DFT results

| Compound | Symmetry | Theory | Result |
|---|---|---|---|
| NaFe(SO4)F | C2/c | r²SCAN+U | unit cell volume (32 atoms) 382.7 Å³; volume per atom 11.96 Å³ |
| monazite-type SrSeO4 | - | revTPSS | unit cell volume (Z = 4) 356.2 Å³ |
| SiHF3 | R3m | optB86b-vdW | unit cell volume (hexagonal axes, Z = 3) 228.2 Å³ |
| ThNCl | P4/nmm | r²SCAN | unit cell volume (Z = 2) 117.2 Å³ |
| MnGeO2(BO3) | P-1 | r²SCAN+U | unit cell volume 734.4 Å³; number of formula units Z 10; volume per atom 9.180 Å³ |
| Ru3RhAu4 | C222 | WC | unit cell volume (Z = 2) 244.5 Å³ |
| ThCo2Ge2 | P4/nmm | SevenNet-0 (machine-learned potential) | unit cell volume (10 atoms) 166.8 Å³ |
| Hf3Pd3Al2 | Cmcm | r²SCAN | unit cell volume (32 atoms) 569.0 Å³; volume per atom 17.78 Å³ |
| MnCo | Pm-3m | SevenNet-0 (machine-learned potential) | unit cell volume 21.51 Å³; number of formula units Z 1; volume per atom 10.76 Å³ |
| RbLiMgSe2 | C2/m | r²SCAN+rVV10 | unit cell volume (Z = 4) 525.2 Å³ |
| Ru | Fm-3m | LAK | unit cell volume (4 atoms) 56.58 Å³ |
| Sc6Se5 | R3m | r²SCAN | unit cell volume (hexagonal axes) 703.9 Å³; number of formula units Z 3; volume per atom 21.33 Å³ |
| PdPt5Cu4 | P4/mmm | r²SCAN | unit cell volume 138.0 Å³; number of formula units Z 1; volume per atom 13.80 Å³ |
| RbWN2F | P4/mmm | PET-MAD-S 1.6 (machine-learned potential) | unit cell volume (5 atoms) 67.82 Å³ |
| Mg2Cu2ZnSi | Cmcm | r²SCAN | unit cell volume (Z = 4) 348.2 Å³; volume per atom 14.51 Å³ |
| K | Im-3m | r²SCAN | unit cell volume 153.1 Å³; number of atoms in the cell 2; volume per atom 76.53 Å³ |
| La2Rh3Hg | R-3m | vdW-DF3-opt1 | unit cell volume (hexagonal axes) 356.9 Å³; number of atoms in the cell 18 |
| CsNbO3 | R3m | r²SCAN | unit cell volume (hexagonal axes, 15 atoms) 230.6 Å³ |
| Y2Zn16Si | R3m | r²SCAN | unit cell volume (hexagonal axes) 882.9 Å³; number of atoms in the cell 57 |
| hcp Pd | P63/mmc | vdW-DF3-opt1 | unit cell volume (2 atoms) 29.72 Å³ |
| ZrNbP | Pnma | r²SCAN | unit cell volume 205.1 Å³; number of formula units Z 4; volume per atom 17.09 Å³ |
| V2NH | R-3m | PBEsol | unit cell volume (hexagonal axes, Z = 3) 94.68 Å³; volume per atom 7.890 Å³ |
| NaInBr2 | Cmcm | r²SCAN+rVV10 | unit cell volume 462.9 Å³; number of atoms in the cell 16; volume per atom 28.93 Å³ |
| Sc4Hf3WN8 | R-3m | PBEsol | unit cell volume (hexagonal axes) 527.0 Å³; number of formula units Z 3 |